- tetragonal ScPt2In7 intermetallic in I4/mmm, no. 139: r2SCAN field gradient Vzz (Sc) -1.01 ×10²¹ V/m², field gradient's asymmetry (Sc) 0.00, quadrupole coupling size (Sc) 5.37 MHz, highest NQR line (Sc) 1.15 MHz
- CsVBr3 in P63/mmc: r²SCAN+U+rVV10 field gradient Vzz (Cs) 3.02 ×10²¹ V/m², field gradient's asymmetry (Cs) 0.00, quadrupole coupling size (Cs) 0.251 MHz, highest NQR line (Cs) 0.054 MHz, field gradient Vzz (V) -0.26 ×10²¹ V/m², field gradient's asymmetry (V) 0.02